- K4CuIn5Se10 (space group P-1): r²SCAN+rVV10 shear modulus 15 GPa, Young's modulus 36 GPa
- orthorhombic TaV₂C (space group Cmcm): r²SCAN volume 11.8 Å³/atom
- triclinic K₂TlRuCl₆ (space group P1̄): HSE06 sizes of the largest moments within atomic spheres (Ru) 0.75 μB
- hexagonal CsMnBr₃ (space group P6₃/mmc): r²SCAN0 calculated band gap 5.99 eV
- monoclinic Eu₂P₃O₁₀ (space group Cm): r²SCAN states at the Fermi level per eV per atom of its element (Eu 5d) 0.020, states at the Fermi level per eV per atom of its element (Eu 4f) 5.41, states at the Fermi level per eV per atom of its element (P 3p) 0.004, states at the Fermi level per eV per atom of its element (O 2p) 0.022
- ternary skutterudite Rh₂Ge₃Se₃, iodine incorporated on the selenium sublattice, 18f site at (0.02, 0.19, 0.33), most favorable growth conditions for the defect: r²SCAN with HSE06 band edges formation energy with Fermi level in mid gap 2.15 eV
- tetragonal LiPt₂Al (space group I4/mmm): r²SCAN colour CIELAB (L*) 84, colour CIELAB (a*) 0.00, colour CIELAB (b*) 6, colour CIELAB (C*) 6
- In₀.₇₅Ga₁.₂₅O₃ (space group R3̄c), randomly mixed alloy: HSE06 calculated band gap with spin-orbit coupling 3.53 eV, calculated least direct gap 3.80 eV, calculated gap bowing 1.65 eV
- monoclinic SrYCu₄ (space group C2/m): r²SCAN net magnetic moment 0.00 μB/atom
- NiP2O7 (space group R-3): r²SCAN+U elastic constant (C15) 1.7 GPa
- Y3Te2 (space group R-3m): r²SCAN bulk modulus 55 GPa
- TiCrFeGa (space group F-43m): r²SCAN energy above hull 58 meV/atom, cohesive energy 4.14 eV/atom, density 7.10 g/cm³